Task: estimate the r2SCAN with spin–orbit coupling result for triclinic SnBSe3 in P1, #1.
Answer: energy separation of the spin-split valence bands 25 meV, k-linear spin-splitting coefficient of the valence band 0.37 eV Å and energy separation of the spin-split conduction bands 40 meV

Task: estimate the r2SCAN with spin–orbit coupling result for CsRb2At3 in P-3m1.
Answer: energy separation of the spin-split valence bands 0.00 meV, k-linear spin-splitting coefficient of the valence band 0.00 eV Å, energy separation of the spin-split conduction bands 0.00 meV and conduction band spin splitting parameter αc 0.00 eV Å

Q: What does r2SCAN with spin–orbit coupling give for tetragonal AgCuIn2S4 in I-42m, #121?
A: The energy separation of the spin-split valence bands is 0.00 meV, the k-linear spin-splitting coefficient of the valence band is 0.10 eV Å, the energy separation of the spin-split conduction bands is 2 meV and the conduction band spin splitting parameter αc is 0.29 eV Å.

Task: estimate the r2SCAN with spin–orbit coupling result for rhombohedral LiY4BiS8 in R3m, #160.
Answer: energy separation of the spin-split valence bands 0.00 meV and energy separation of the spin-split conduction bands 0.00 meV

Q: What does r2SCAN with spin–orbit coupling give for orthorhombic Nb3O2Cl5 in Pnnm, #58?
A: The energy separation of the spin-split valence bands is 0.00 meV, the k-linear spin-splitting coefficient of the valence band is 0.00 eV Å, the energy separation of the spin-split conduction bands is 0.00 meV and the conduction band spin splitting parameter αc is 0.00 eV Å.

Task: estimate the r2SCAN with spin–orbit coupling result for BaCeCrN4 in P21/m.
Answer: energy separation of the spin-split valence bands 0.00 meV, k-linear spin-splitting coefficient of the valence band 0.00 eV Å, energy separation of the spin-split conduction bands 0.00 meV and conduction band spin splitting parameter αc 0.00 eV Å

Task: estimate the r2SCAN with spin–orbit coupling result for monoclinic Li4Sr3Sn2N6 in C2/m, #12.
Answer: energy separation of the spin-split valence bands 0.00 meV, k-linear spin-splitting coefficient of the valence band 0.00 eV Å, energy separation of the spin-split conduction bands 0.00 meV and conduction band spin splitting parameter αc 0.00 eV Å

Task: estimate the r2SCAN with spin–orbit coupling result for C18H21N in P-1.
Answer: energy separation of the spin-split valence bands 0.00 meV, k-linear spin-splitting coefficient of the valence band 0.00 eV Å, energy separation of the spin-split conduction bands 0.00 meV and conduction band spin splitting parameter αc 0.00 eV Å